Simulation summary

Compound & Space group & Functional & Result \\
\hline
RbAuPuTe$_{3}$ & Cmcm, no. 63 & r²SCAN+rVV10 & E$_{F}$-referenced center of mass of the occupied Pu 5f partial DOS -1.50 eV; 5s-projected electron count per Te site in the occupied bands 1.7; E$_{F}$-referenced center of mass of the occupied Te 5s partial DOS -10.85 eV; 5p-projected electron count per Te site in the occupied bands 4.4; E$_{F}$-referenced center of mass of the occupied Te 5p partial DOS -2.26 eV \\
K$_{2}$TlSeS & P2$_{1}$/m, no. 11 & r²SCAN+rVV10 & E$_{F}$-referenced center of mass of the occupied Se 4p partial DOS -2.47 eV; 3p-projected electron count per S site in the occupied bands 5.1; E$_{F}$-referenced center of mass of the occupied S 3p partial DOS -2.03 eV \\
AgSb$_{3}$S$_{6}$ & P2$_{1}$/m, no. 11 & DFT (r2SCAN) & E$_{F}$-referenced center of mass of the occupied S 3p partial DOS -2.97 eV \\
K$_{2}$PuSnTe$_{4}$ & P2/m, no. 10 & r²SCAN+rVV10 & E$_{F}$-referenced center of mass of the occupied Sn 5s partial DOS -6.11 eV; 5p-projected electron count per Sn site in the occupied bands 2.0; 5s-projected electron count per Te site in the occupied bands 1.7; E$_{F}$-referenced center of mass of the occupied Te 5s partial DOS -10.57 eV; 5p-projected electron count per Te site in the occupied bands 4.6; E$_{F}$-referenced center of mass of the occupied Te 5p partial DOS -2.00 eV \\
La$_{6}$PTe$_{3}$S$_{2}$ & C2/m, no. 12 & r²SCAN+rVV10 & E$_{F}$-referenced center of mass of the occupied Te 5s partial DOS -11.88 eV; 5p-projected electron count per Te site in the occupied bands 4.4; E$_{F}$-referenced center of mass of the occupied Te 5p partial DOS -3.55 eV; 3p-projected electron count per S site in the occupied bands 4.5; E$_{F}$-referenced center of mass of the occupied S 3p partial DOS -4.64 eV \\
KAmSe2 & R-3m & r²SCAN+rVV10 & E$_{F}$-referenced center of mass of the occupied Se 4p partial DOS -2.20 eV \\